Calculations on ordered In₀.₅Al₀.₅Po (space group I4/mcm, #140) with PBEsol yield a ρ_calc of 7.565 g/cm³, an average nearest-neighbor distance ⟨d_NN⟩ of 2.919 Å, an a of 8.483 Å, a lattice parameter c of 6.830 Å and a mean bond length at the In site for 10-fold coordination of 3.524 Å.
With r²SCAN, we obtain for Ag₅LaSe₄ (space group Immm, #71) (remark: elastically unstable) a ρ_calc of 6.76 g/cm³.